Crystal & Symmetry & System & Theory & Ideal shear strength [GPa] & Shear strain at the peak stress [%] \\
\hline
Ta2Ni3Ga & P63/mmc & plane: (0 0 1), along: 2 1 0 & r2SCAN meta-GGA & 16.5 & 24 \\